Simulation summary

CrTi2TaN4 (space group P2/m) by SevenNet-0 (machine-learned potential) → volume 10 Å³/atom
a-HfSiO4, P substitutional on Si by hybrid DFT (HSE06) (remark: this method missed its lab check; a learned potential made the glass) → standard deviation over sites of the vertical level above valence band (charge 0 to +1) 0.62 eV, standard deviation over sites of the vertical level above valence band (charge 0 to -1) 0.39 eV, standard deviation over sites of the vertical level above valence band (charge -1 to 0) 0.40 eV
RbBeCl3 (space group Cmc21) by hybrid DFT (HSE06) → calculated least direct gap 7.07 eV, calculated band gap with spin-orbit coupling 6.91 eV
Rb2Pu2Br7 (space group Cmmm) by r²SCAN+U → volume 38 Å³/atom
LaAlSe3 (space group C2/m) by hybrid DFT (HSE06) → calculated band gap 1.9 eV
PtAu5Cu6 (space group Immm), (001) surface plane, 5.9 Å film by DFT (PBEsol) → density of states within about 0.2 eV of the Fermi level 0.324 states/eV per atom
costibite CoSbS by DFT (r2SCAN) → quadrupole coupling size (Sb) 489 MHz, highest NQR line (Sb) 145 MHz, field gradient Vzz (S) 5.73 ×10²¹ V/m², field gradient's asymmetry (S) 0.90, quadrupole coupling size (S) 9.62 MHz, highest NQR line (S) 5.42 MHz
ZrNb2MoS8 (space group P3m1) by r²SCAN+D3(BJ) (remark: doubtful: two programs disagree under rVV10) → magnetic moment 0.1 μB/atom
Pt3Cd (space group Pm-3m), -0.8% biaxial strain in the (001) plane by DFT (r2SCAN) → lowest optical phonon at the zone centre (negative if imaginary) 110.6 cm⁻¹
a-GeSbSe (atomic ratio Ge:Sb:Se = 44:19:37) by r²SCAN+rVV10 (remark: a learned potential made the glass) → density 5.189 g/cm³, Young's modulus 36.094 GPa, mean coordination 3.117, mean bond length 2.556 Å, formation energy -0.037 eV/atom
CaMgF4 (space group C2/c) by AFQMC on cohesion (with the RPA's size correction) → cohesive energy by AFQMC 5.154 eV per atom, share of the cohesive energy that comes from correlation 23 %
Tc3Si (space group Immm), (010) surface plane, slab: large by DFT (r2SCAN) → adsorption energy of N by r2SCAN -1.25 eV, adsorption energy of O by r2SCAN -0.96 eV, adsorption energy of N less that of O by r2SCAN -0.29 eV
Sc4ZrO (space group R-3m) by DFT (r2SCAN) → shear modulus 49 GPa, Young's modulus 122 GPa
Sc3CoIn3Sn2 (space group P-62m) by DFT (r2SCAN) → states at Fermi level with spin-orbit coupling 0.34 per eV per atom
AgBiS2 (space group R-3m), S vacancy, in the growth that favours it most by r²SCAN with HSE06 band edges (remark: further charges may be stable) → formation energy with Fermi level in mid gap 1.25 eV
CeHf3O8 (space group P1) by DFT (r2SCAN) → mean linear thermal expansion at 300 K 7.5 ppm/K, mean linear thermal expansion from 300 to 1000 K 8.7 ppm/K, fully quasi harmonic thermal expansion at 300 K 7.9 ppm/K, mean Gruneisen parameter at 300 K 1.67, thermal pressure at 300 K 4.6 MPa/K, zero point swelling 0.61 % of volume